Cs2Te3 [Cmc21], Se replacing Te, site 8b at 0.25 0.33 0.85, in the growth that favours it most / r2SCAN+rVV10 with HSE06 band edges / formation energy (EF = Eg/2) 0.06 eV
InCa3P3 [Pnma], O replacing P, site 4c at 0.1 0.25 0.89, in the growth that favours it most / r2SCAN with HSE06 band edges (remark: further charges may be stable) / formation energy (EF = Eg/2) 1.55 eV
Tl2Rb3I5 [C2/m], I interstitial, in the growth that favours it most / r2SCAN+rVV10 with HSE06 band edges / formation energy (EF = Eg/2) 1.88 eV
BaTeO3 [P21/m], Sb replacing Te, in the growth that favours it most / r2SCAN with HSE06 band edges (remark: further charges may be stable) / formation energy (EF = Eg/2) 1.12 eV
wolframite-type TaGaO4, vacancy on the Ga sublattice, in the growth that favours it most / r2SCAN with HSE06 band edges / formation energy (EF = Eg/2) 2.84 eV
HgCuSeBr [Pmma], Mg replacing Cu, in equilibrium with the phases into which the crystal would decompose / r2SCAN+rVV10 with HSE06 band edges / formation energy (EF = Eg/2) 1.48 eV
AlSb [F-43m], Eu on Al's site, in the growth that favours it most / r2SCAN+rVV10 with HSE06 band edges / formation energy (EF = Eg/2) 2.28 eV
BeGeP2 [I-42d], vacancy on the Ge sublattice, in the growth that favours it most / r2SCAN with HSE06 band edges (remark: further charges may be stable) / formation energy (EF = Eg/2) 2.27 eV
SnIn2ZnP4 [I-42m], O replacing P, in the growth that favours it most / r2SCAN with HSE06 band edges / formation energy (EF = Eg/2) 1.68 eV
IrSbAs [P21/c], C replacing As, in the growth that favours it most / r2SCAN with HSE06 band edges (remark: further charges may be stable) / formation energy (EF = Eg/2) 3.24 eV
tetragonal MoSrO4, vacancy on the Sr sublattice, in the growth that favours it most / r2SCAN with HSE06 band edges (remark: further charges may be stable) / formation energy (EF = Eg/2) 1.77 eV
ordered Ge0.5Si0.5O2 [P3121], Si-on-Ge antisite, in the growth that favours it most / r2SCAN with HSE06 band edges (remark: Its formation energy is below zero at every Fermi level, so either the crystal takes up this defect in bulk, or a competing phase that would limit it isn't listed) / formation energy (EF = Eg/2) -0.37 eV